tetragonal LaTi<sub>2</sub>PdIr intermetallic in I4mm, No. 107 | DFT (PBEsol) | cell volume V (Z = 2) 198.4 Å³
SnPb2S3 in Immm | WC | unit cell volume (Z = 2) 299.2 Å³
trigonal ZrWN (zirconium tungsten nitride) in P3m1, No. 156 | DFT (PBE) | cell volume V 42.35 Å³ | number of formula units Z 1
NbV2Sb in Ama2 | hybrid DFT (HSE06) | unit cell volume 253.4 Å³ | number of formula units Z 4
orthorhombic FeCo<sub>4</sub>Pt<sub>6</sub>Cu intermetallic in Pmm2, No. 25 | HISS (remark: doubtful: the cell isn't fully relaxed) | volume of the conventional unit cell (12 atoms) 169.6 Å³
Ba2Ni(BO3)2 in C2/m | r2SCAN+U | unit cell volume 272.4 Å³ | number of atoms in the cell 22
tetragonal Pd<sub>3</sub>Al intermetallic in P4/mbm, No. 127 | TM | unit cell volume (16 atoms) 229.8 Å³
tetragonal NbSiSb in P4/nmm, No. 129 | MACE-MPA-0 (machine-learned potential) | cell volume V 112.8 Å³ | number of atoms in the cell 6
tetragonal Zr<sub>2</sub>AgAl intermetallic in P4/mmm, No. 123 | r2SCAN+rVV10 | unit cell volume (4 atoms) 76.61 Å³
tetragonal sodium bismuth sulfide in I4<sub>1</sub>/amd, No. 141 | DFT (PBE) | cell volume (16 atoms) 383.5 Å³
orthorhombic Cd<sub>2</sub>HgZnSe<sub>3</sub>S in Pmm2, No. 25 | SCAN+rVV10 | volume of the conventional unit cell 207.2 Å³ | number of formula units Z 1 | volume per atom 25.90 Å³
orthorhombic CaCo<sub>2</sub>CO in Fmmm, No. 69 | PET-OMat-S (machine-learned potential) (remark: doubtful: it relaxed to a cell whose proportions differ from the given one's by over 8%) | unit-cell volume (Z = 8) 569.0 Å³ | volume per atom 14.23 Å³
Mg2Cu3Sb in R-3m | r2SCAN-L | unit cell volume (hexagonal axes, Z = 3) 295.6 Å³ | volume per atom 16.42 Å³
tetragonal Ca<sub>5</sub>PdAg<sub>4</sub> intermetallic in P4/mmm, No. 123 | DFT (PBEsol) | volume of the conventional unit cell 234.6 Å³ | number of atoms in the cell 10
trigonal Ti<sub>3</sub>Mo<sub>3</sub>C<sub>2</sub>O<sub>4</sub> in P-3m1, No. 164 | PET-OMAD-S (machine-learned potential) | unit-cell volume 120.4 Å³ | number of formula units Z 1 | volume per atom 10.03 Å³
triclinic H<sub>4</sub>MgCdO<sub>4</sub> in P1, No. 1 | optB86b-vdW | cell volume V 89.37 Å³ | number of atoms in the cell 10 | volume per atom 8.937 Å³
tetragonal Ca<sub>2</sub>HFCl<sub>2</sub> in P-4m2, No. 115 | SevenNet-0+D3(BJ) (machine-learned potential) | volume of the unit cell 100.1 Å³ | number of atoms in the cell 6
Li6PAs in P-6m2 | PET-OMAD-S (machine-learned potential) | unit cell volume 120.2 Å³ | number of formula units Z 1
L21 TaFe<sub>2</sub>Al | PET-OMat-S (machine-learned potential) | volume of the conventional unit cell (16 atoms) 205.6 Å³ | volume per atom 12.85 Å³
tetragonal LiRuGa<sub>2</sub> intermetallic in P4/mmm, No. 123 | DFT (PBEsol) | cell volume V 53.92 Å³ | number of atoms in the cell 4
KAgPbSe2 in P2/c | DFT (PBEsol) | cell volume V 312.9 Å³ | number of atoms in the cell 10 | volume per atom 31.29 Å³
K₃Y₃USe₈ in R3̄m | r2SCAN+rVV10 | cell volume (hexagonal axes) 1372 Å³ | number of formula units Z 3 | volume per atom 30.48 Å³
fluorite-type PtSn<sub>2</sub> | MACE-MPA-0 (machine-learned potential) | unit cell volume (12 atoms) 282.3 Å³ | volume per atom 23.52 Å³
rhombohedral HgAsP in R3m, No. 160 | r2SCAN+rVV10 | unit cell volume (hexagonal axes, Z = 3) 223.0 Å³ | volume per atom 24.78 Å³